Computed values

Q: What does DFT (r2SCAN) give for rhombohedral Hf₃WAl₈ (R3m, no. 160)?
A: The C_abs/V of a small sphere in water (400–700 nm) is 11 μm²/μm³ and the C_abs/V of a small sphere in water (700–1350 nm) is 5.0 μm²/μm³.

Task: estimate the DFT (r2SCAN) result for hexagonal Ca₃PtIn₃Ge₂ (P-62m, no. 189).
Answer: C_abs/V of a small sphere in water (400–700 nm) 15 μm²/μm³ and C_abs/V of a small sphere in water (700–1350 nm) 3.8 μm²/μm³

Task: estimate the DFT (r2SCAN) result for Y2AuIn (Amm2).
Answer: C_abs/V of a small sphere in water (400–700 nm) 27 μm²/μm³ and C_abs/V of a small sphere in water (700–1350 nm) 6.0 μm²/μm³

Task: estimate the DFT (r2SCAN) result for orthorhombic Dy₂Al₃Ge₄ (Cmce, no. 64).
Answer: C_abs/V of a small sphere in water (400–700 nm) 9.1 μm²/μm³ and C_abs/V of a small sphere in water (700–1350 nm) 2.9 μm²/μm³

Task: estimate the r2SCAN+rVV10 result for monoclinic AgBiSn₂Te₄ (P2/m, no. 10).
Answer: C_abs/V of a small sphere in water (400–700 nm) 10 μm²/μm³ and C_abs/V of a small sphere in water (700–1350 nm) 2.7 μm²/μm³

Task: estimate the DFT (r2SCAN) result for monoclinic Cu₄Zn₅Si (C2/m, no. 12).
Answer: C_abs/V of a small sphere in water (400–700 nm) 15 μm²/μm³ and C_abs/V of a small sphere in water (700–1350 nm) 2.8 μm²/μm³

Q: What does DFT (r2SCAN) give for orthorhombic CrFe₃ (Cmmm, no. 65)?
A: The C_abs/V of a small sphere in water (400–700 nm) is 11 μm²/μm³ and the C_abs/V of a small sphere in water (700–1350 nm) is 4.1 μm²/μm³.

Q: What does DFT (r2SCAN) give for Ni12AlB5 (Immm)?
A: The C_abs/V of a small sphere in water (400–700 nm) is 19 μm²/μm³ and the C_abs/V of a small sphere in water (700–1350 nm) is 4.6 μm²/μm³.

Task: estimate the DFT (r2SCAN) result for cubic Rh₇Sb (Fm-3m, no. 225).
Answer: C_abs/V of a small sphere in water (400–700 nm) 11 μm²/μm³ and C_abs/V of a small sphere in water (700–1350 nm) 2.4 μm²/μm³

Q: What does DFT (r2SCAN) give for orthorhombic Ca₄Ga₃Ge (Pmm2, no. 25)?
A: The C_abs/V of a small sphere in water (400–700 nm) is 19 μm²/μm³ and the C_abs/V of a small sphere in water (700–1350 nm) is 8.1 μm²/μm³.

Task: estimate the DFT (r2SCAN) result for Y2RuIr (P4/mmm).
Answer: C_abs/V of a small sphere in water (400–700 nm) 22 μm²/μm³ and C_abs/V of a small sphere in water (700–1350 nm) 6.3 μm²/μm³

Task: estimate the DFT (r2SCAN) result for La2CuAu4Al3 (P-4m2).
Answer: C_abs/V of a small sphere in water (400–700 nm) 25 μm²/μm³ and C_abs/V of a small sphere in water (700–1350 nm) 5.2 μm²/μm³